Calculated properties

r2SCAN run on Sn3Ge5Si4C4 in Cm finished: cell volume V (32 atoms) = 530.2 Å³
PBEsol run on zincblende InSb finished: cell volume V = 274.3 Å³, number of atoms in the cell = 8, volume per atom = 34.29 Å³
r2SCAN run on Pt₂NiSi in Fmmm finished: cell volume V = 425.3 Å³, number of atoms in the cell = 32
r2SCAN run on LaMg₉Ag₂ in I4₁/amd finished: cell volume V (Z = 4) = 1089 Å³, volume per atom = 22.69 Å³
PET-OMat-S (machine-learned potential) run on V2Al5Fe in Cmmm finished: cell volume V (16 atoms) = 228.0 Å³
MACE-MPA-0 (machine-learned potential) run on Hf6Nb6Sn3Si in R-3 finished: cell volume V (hexagonal axes) = 935.5 Å³, number of formula units Z = 3, volume per atom = 19.49 Å³
PBEsol run on LaAgIn5 in P4/mmm finished: cell volume V (7 atoms) = 174.7 Å³
PBEsol run on CoPt2Pd in P4/mmm finished: cell volume V (4 atoms) = 55.49 Å³
r2SCAN run on Zr₄Ag₃AuZn₄ in Imm2 finished: cell volume V = 424.5 Å³, number of atoms in the cell = 24
PBEsol run on PbAs₂O₆ in P3̄1m finished: cell volume V = 115.1 Å³, number of formula units Z = 1, volume per atom = 12.78 Å³
r2SCAN run on Pt₆In₂H in Fm3̄m finished: cell volume V = 528.8 Å³, number of formula units Z = 4, volume per atom = 14.69 Å³
r2SCAN run on CaMgF₄ in C2/c finished: cell volume V (Z = 4) = 293.5 Å³